First-principles data

Pnnm OsP2(010) on P41212 SiO2(101); r²SCAN+rVV10 with HSE06 band edges; valence-band edge of OsP2 above that of SiO2 3.26 eV; conduction-band edge of OsP2 above that of SiO2 -2.91 eV
Ca16Zr9Ta7O41N7 [P1], gap: HSE06, wavelength: 365, pitch: 164, height: 292; an index that was given by hand (remark: with an index that was given by hand); zone efficiency of a planar lens at 365 nm 73.5 %; Re(ñ) of the film at 365 nm 2.37; k (film, λ = 365 nm) 0.01
La2GaAl3 [Fmmm]; r2SCAN; cell volume per atom 25 Å³/atom
a-Ge0.3As0.21Te0.27S0.22; r²SCAN with HSE06's shift (remark: a learned potential made the glass; this method failed a lab check: Tauc gap, between like materials); calculated Tauc bandgap Eg 0.843 eV
tetragonal GeO2, H-As pair (H_i–As_Ge); PBE0; binding energy of the complex (As_Ge^1+ + H_i^1+ ⇌ (As_Ge–H_i)^2+, positive means attraction) -0.37 eV; binding energy of the complex (As_Ge^1- + H_i^1+ ⇌ (As_Ge–H_i)^0, positive means attraction) 0.86 eV
C8H6Br2Cl2CuN4 [P21/c]; r²SCAN+rVV10; EFG Vzz (Cu) -9.83 ×10²¹ V/m²; asymmetry parameter η of the Cu EFG tensor 0.06; magnitude of the Cu quadrupole coupling constant 52.3 MHz; highest NQR transition frequency for Cu 26.1 MHz; EFG Vzz (Br) 26.1 ×10²¹ V/m²; asymmetry parameter η of the Br EFG tensor 0.39
TiCrGe [P-62m]; r²SCAN with spin–orbit coupling; magnetocrystalline anisotropy constant 0.15 MJ/m³; magnetocrystalline energy 0.043 meV per magnetic atom; anisotropy field 0.87 T; magnetic hardness parameter κ 0.99; theoretical (BH)_max 39 kJ/m³; spin part of the magnetisation 0.44 T
MoAl [P4/nmm]; HSE12s+SOC; near-Fermi-level density of states (DOS, window half-width ≈ 0.2 eV) 0.368 states/eV per atom; average vF 5.714 10⁵ m/s
Zr2Ti2Mo [R-3m]; r²SCAN, from the optical spectrum; intraband plasma frequency 3.60 eV
HgGaAlSe4 [I-4]; r²SCAN+rVV10; Se 4p PDOS per atom integrated over occupied states 4.6; Se 4p-band center vs. VBM (occupied states) -2.13 eV
Hf3PdAl3Si2 [P-62m]; r2SCAN; Hf 5d PDOS per atom integrated over occupied states 3.2; DOS-weighted average of E − EF over occupied Hf 5d states -2.69 eV; Pd 4d PDOS per atom integrated over occupied states 9.3; DOS-weighted average of E − EF over occupied Pd 4d states -4.81 eV; Al 3p PDOS per atom integrated over occupied states 2.3; DOS-weighted average of E − EF over occupied Al 3p states -4.21 eV
Ca2CuAg [P4/mmm]; r2SCAN; asymmetry parameter η of the Ag EFG tensor 0.00
NaBiSe2 [R-3m]; r2SCAN; G 24 GPa; tensile modulus 59 GPa
YWN3 [C2/c], vacancy on the N sublattice, site 8f at 0.13 0.24 0.15; r²SCAN with HSE06 band edges (remark: further charges may be stable); ZPL position for electron capture by a center of charge +2 2.37 eV; relaxation energy E_rel (electron capture, initial charge +2) 0.43 eV; avg. phonon energy (e⁻ capture at q = +2) 58 meV; lower-bound estimate of the Huang–Rhys parameter S for electron trapping in charge state +2 7.3; classical barrier height Eb for radiationless electron capture at defect charge +2 2.23 eV; peak emission energy Eem for electron capture at charge +2 (if radiative) 1.95 eV
KAgP2O6 [P21/c], at 300 K; r2SCAN; κL along a in a single 100 nm grain 0.59 W/mK; lattice contribution to the thermal conductivity along b within one grain of size 100 nm 0.65 W/mK; c-axis lattice thermal conductivity of a single 100 nm grain 1.0 W/mK
BiCrO3 [R3c]; r²SCAN+U; stiffness matrix element C11 269 GPa; stiffness matrix element C12 130 GPa; stiffness matrix element C13 77.4 GPa; stiffness matrix element C33 180 GPa; stiffness matrix element C44 87.5 GPa; stiffness matrix element C14 -1.4 GPa